Calculated properties

At the r²SCAN level, ThCeLi₂Se₄ (P2/m, monoclinic) shows a mean atomic volume of 24.8 Å³ per atom.